DFT results

[r²SCAN+rVV10] Hf2F (R-3m): unit cell volume (hexagonal axes, Z = 6) = 323.3 Å³
[DFT-PBEsol] Ni3Sc2Ca (P4/mmm): unit cell volume = 98.79 Å³, number of atoms in the cell = 6
[DFT-PBEsol] Mn2Y2Se7 (Fd-3m) (remark: not the ground state): unit cell volume (Z = 8) = 1990 Å³
[DFT-PBEsol] Na3LiNb4N8 (R-3m): unit cell volume (hexagonal axes) = 549.9 Å³, number of atoms in the cell = 48, volume per atom = 11.46 Å³
[DFT-PBEsol] ZnHgCdSe3 (Cm): unit cell volume = 315.1 Å³, number of formula units Z = 2, volume per atom = 26.26 Å³
[r²SCAN+rVV10] Mg3BN3 (P63/mmc): unit cell volume = 172.2 Å³, number of atoms in the cell = 14
[revPBE] monazite CePO4: unit cell volume (24 atoms) = 318.7 Å³
[DFT-PBEsol] Cu2RbFrTe2 (Cm): unit cell volume (12 atoms) = 399.3 Å³, volume per atom = 33.27 Å³